Simulation summary

| compound | symmetry | theory | result |
|---|---|---|---|
| C16H16BrF3O2 | P21 | r2SCAN+rVV10 | electrons per atom (filled shells, C 2p) 2.7; band centre from the valence band top (filled shells, C 2p) -4.95 eV; electrons per atom (filled shells, H 1s) 0.7; band centre from the valence band top (filled shells, H 1s) -5.10 eV; electrons per atom (filled shells, O 2p) 4.4; band centre from the valence band top (filled shells, O 2p) -4.30 eV |
| AlRhO4 | I41md | DFT-r2SCAN | electrons per atom (filled shells, Al 3p) 0.6; band centre from the Fermi level (filled shells, Al 3p) -4.72 eV; electrons per atom (filled shells, Rh 4d) 6.8; band centre from the Fermi level (filled shells, Rh 4d) -3.86 eV; electrons per atom (filled shells, O 2p) 4.9; band centre from the Fermi level (filled shells, O 2p) -3.58 eV |
| MnRhPdPt | Pmmm | DFT-r2SCAN | electrons per atom (filled shells, Mn 3d) 5.5; band centre from the Fermi level (filled shells, Mn 3d) -2.88 eV; electrons per atom (filled shells, Rh 4d) 8.4; band centre from the Fermi level (filled shells, Rh 4d) -2.36 eV; electrons per atom (filled shells, Pd 4d) 9.2; band centre from the Fermi level (filled shells, Pd 4d) -3.34 eV |
| AlVO4 (aluminum orthovanadate) | P-1 | DFT-r2SCAN | electrons per atom (filled shells, Al 3p) 0.6; band centre from the valence band top (filled shells, Al 3p) -3.94 eV; electrons per atom (filled shells, V 3d) 2.9; band centre from the valence band top (filled shells, V 3d) -3.27 eV; electrons per atom (filled shells, O 2p) 4.9; band centre from the valence band top (filled shells, O 2p) -2.43 eV |
| LiTl2PaS4 | P2/m | r2SCAN+rVV10 | electrons per atom (filled shells, S 3p) 4.5; band centre from the valence band top (filled shells, S 3p) -2.11 eV |
| HfCoGa5 | P4/mmm | DFT-r2SCAN | electrons per atom (filled shells, Hf 5d) 3.3; band centre from the Fermi level (filled shells, Hf 5d) -3.33 eV; electrons per atom (filled shells, Co 3d) 8.0; band centre from the Fermi level (filled shells, Co 3d) -2.06 eV; electrons per atom (filled shells, Ga 4s) 1.0; band centre from the Fermi level (filled shells, Ga 4s) -7.24 eV |
| ScCd2Sn | P4/mmm | DFT-r2SCAN | electrons per atom (filled shells, Sn 5p) 3.5; band centre from the Fermi level (filled shells, Sn 5p) -3.00 eV |
| Pd3Pt4Sb | I4/mmm | DFT-r2SCAN | electrons per atom (filled shells, Pd 4d) 9.3; band centre from the Fermi level (filled shells, Pd 4d) -2.72 eV; electrons per atom (filled shells, Pt 5d) 9.0; band centre from the Fermi level (filled shells, Pt 5d) -3.15 eV; electrons per atom (filled shells, Sb 5s) 1.6; band centre from the Fermi level (filled shells, Sb 5s) -10.39 eV |
| Ca3RhIn3Ge2 | P-62m | DFT-r2SCAN | electrons per atom (filled shells, Rh 4d) 8.6; band centre from the Fermi level (filled shells, Rh 4d) -1.78 eV; electrons per atom (filled shells, In 5s) 1.2; band centre from the Fermi level (filled shells, In 5s) -5.68 eV; electrons per atom (filled shells, In 5p) 2.3; band centre from the Fermi level (filled shells, In 5p) -2.81 eV |
| TaMn5Al4 | P4/mmm | DFT-r2SCAN | electrons per atom (filled shells, Ta 5d) 4.2; band centre from the Fermi level (filled shells, Ta 5d) -2.22 eV; electrons per atom (filled shells, Mn 3d) 5.8; band centre from the Fermi level (filled shells, Mn 3d) -2.54 eV; electrons per atom (filled shells, Al 3p) 2.5; band centre from the Fermi level (filled shells, Al 3p) -3.69 eV |
| RbIrO4 | C2/c | DFT-r2SCAN | electrons per atom (filled shells, Rb 4p) 6.0; band centre from the valence band top (filled shells, Rb 4p) -9.46 eV; electrons per atom (filled shells, Ir 5d) 5.9; band centre from the valence band top (filled shells, Ir 5d) -5.73 eV; electrons per atom (filled shells, O 2p) 4.7; band centre from the valence band top (filled shells, O 2p) -3.30 eV |
| Pb2Sb2S5 | Pnma | r2SCAN+rVV10 | electrons per atom (filled shells, S 3p) 4.6; band centre from the valence band top (filled shells, S 3p) -2.38 eV |
| C18H20CuN6O8 | P-1 | r2SCAN+rVV10 | electrons per atom (filled shells, Cu 3d) 9.2; band centre from the valence band top (filled shells, Cu 3d) -2.20 eV; electrons per atom (filled shells, C 2p) 2.6; band centre from the valence band top (filled shells, C 2p) -5.52 eV; electrons per atom (filled shells, O 2p) 4.9; band centre from the valence band top (filled shells, O 2p) -4.06 eV |
| PrPt4In | F-43m | DFT-r2SCAN | electrons per atom (filled shells, Pr 5d) 2.3; band centre from the Fermi level (filled shells, Pr 5d) -3.57 eV; electrons per atom (filled shells, Pt 5d) 9.0; band centre from the Fermi level (filled shells, Pt 5d) -3.43 eV; electrons per atom (filled shells, In 5s) 1.3; band centre from the Fermi level (filled shells, In 5s) -5.49 eV |
| RbK2TlCl4 | P2/m | r2SCAN+rVV10 | electrons per atom (filled shells, Tl 6p) 0.8; electrons per atom (filled shells, Cl 3p) 5.7; band centre from the valence band top (filled shells, Cl 3p) -1.32 eV |
| Sr2CaMoN4 | Pmn2_1 | DFT-r2SCAN | electrons per atom (filled shells, Mo 4d) 3.8; band centre from the valence band top (filled shells, Mo 4d) -3.19 eV; electrons per atom (filled shells, N 2p) 4.4; band centre from the valence band top (filled shells, N 2p) -1.70 eV |